First-principles data

r2SCAN shifted to the HSE06 gap run on PbBAsO5 in P31 finished: onset of direct absorption at 1 per μm = 5.48 eV, calculated onset above band gap = 0.21 eV, onset of direct absorption at 10 per μm = 5.60 eV, direct absorption at 589 nm = 0.00 per μm, efficiency of an ideal solar cell 0.5 μm thick by direct absorption = 0.0 %
r2SCAN with HSE06 band edges run on orthorhombic magnesium silicon nitride in Pna2_1, #33, Si vacancy defect (v(Si)), at the allowed chemical potentials that minimize its formation energy finished: formation energy with Fermi level in mid gap = 8.45 eV
r2SCAN+U run on K2CoPd2O6 in C2/m, #12 finished: Curie Weiss temperature = -1.1 K
DFT (r2SCAN) run on Pd2Cu3 in C2/m, #12 finished: elastic constant (C11) = 237 GPa, elastic constant (C12) = 158 GPa, elastic constant (C13) = 118 GPa, elastic constant (C22) = 207 GPa, elastic constant (C23) = 149 GPa, elastic constant (C33) = 246 GPa
DFT (r2SCAN) run on LuTa0.9Nb0.1O4 in C2/c, #15, random solid solution finished: mean nearest neighbour distances (Nb–O) = 1.89 Å, mean nearest neighbour distances (Ta–O) = 1.90 Å
hybrid DFT (HSE06) run on zinc-blende ZnTe, N–vacancy defect pair (N(Te)–v(Te)) (remark: N_Te–v_Te can rearrange into a lower defect) finished: net spin moment (charge +1) = 0 μB
hybrid DFT (HSE06) run on Na2SrAsH in P4/mmm, #123 finished: calculated least direct gap = 2.11 eV, calculated band gap with spin-orbit coupling = 0.96 eV, calculated least direct gap with spin-orbit coupling = 2.01 eV
hybrid DFT (HSE06) run on Sc2O3 (scandium oxide) in Ia-3, #206, interstitial H diffusion, bixbyite, -1 charge state finished: migration barrier (in all three dimensions) = 1.55 eV
DFT (r2SCAN) run on Y2Co3Ga5 in Ibam, #72 finished: mean Bader basin volume (Y) = 15.1 Å³, mean Bader basin volume (Co) = 15.5 Å³, mean Bader basin volume (Ga) = 17.2 Å³
DFT-PBEsol run on In6P2AsSb3 in P3m1, #156 finished: lowest optical phonon at the zone centre (negative if imaginary) = 23.83 cm⁻¹, mean lattice thermal conductivity at 300 K = 7.066 W/(m K), lattice thermal conductivity across the c axis at 300 K = 7.962 W/(m K), mean lattice thermal conductivity at 300 K with a single isotope of each element = 7.084 W/(m K)
DFT (r2SCAN) run on Rb2LiInP2 in Ibam finished: r2SCAN gap without the coupling = 1.69 eV
DFT (r2SCAN) run on MnAgAuZn in F-43m, #216 finished: mean Bader basin volume (Mn) = 11.6 Å³, mean Bader basin volume (Ag) = 17.7 Å³, mean Bader basin volume (Au) = 21.9 Å³, mean Bader basin volume (Zn) = 12.6 Å³